Calculated properties

r2SCAN+rVV10 run on Ag2NaICl6 (#1) finished: ΔE_hull = 73 meV/atom, cohesive energy = 2.46 eV atom⁻¹, mass per unit volume = 3.66 g/cc, DFT+SOC formation energy = -0.776 eV atom⁻¹
r2SCAN+U run on CrBaSi4O10 (#130) finished: ΔE_hull = 6 meV/atom, mass per unit volume = 3.33 g/cc
r2SCAN+rVV10 run on FrYSiS4 (P212121) finished: ΔE_hull = 0.0 meV/atom, mass per unit volume = 4.12 g/cc, DFT+SOC formation energy = -1.672 eV atom⁻¹
r2SCAN+rVV10 run on BiSr3As (#14) finished: ΔE_hull = 37 meV/atom, cohesive energy = 3.49 eV atom⁻¹, mass per unit volume = 5.06 g/cc, DFT+SOC formation energy = -1.191 eV atom⁻¹